LiFe2Ir2P12 (C2/m, No. 12) | r2SCAN | unit cell volume (34 atoms) 492.3 Å³